Formula & Space group & Theory & m*$_{DOS}$ (holes, G0W0) [m0] \\
\hline
Ra$_{2}$HfO$_{4}$ & Pnma & G0W0 from r2SCAN, with spin-orbit coupling where it matters, at 300 K & 9.98 \\